When a N substitutional on S (N_S) in ZnGa2S4 in No. 111 (in the growth that favours it most) is calculated with r2SCAN with HSE06 band edges, the formation energy (E_F = E_g/2) is 2.31 eV.
When a Ba-site vacancy (V_Ba) in Ba2BiInSe5 in No. 36 (site 4a at 0 0.13 0.37, in the growth that favours it most) is calculated with r2SCAN+rVV10 with HSE06 band edges (remark: further charges may be stable), the formation energy (E_F = E_g/2) is 0.99 eV.
When Br vacancy in Mg2BrCl3 in R-3m (in the growth that favours it most) is calculated with r2SCAN+rVV10 with HSE06 band edges (remark: further charges may be stable), the formation energy (E_F = E_g/2) is 0.50 eV.
When a P substitutional on S (P_S) in La2S3 in No. 62 (site 4c at 0.15 0.25 0.78, in the growth that favours it most) is calculated with r2SCAN+rVV10 with HSE06 band edges (remark: further charges may be stable), the formation energy (E_F = E_g/2) is 0.73 eV.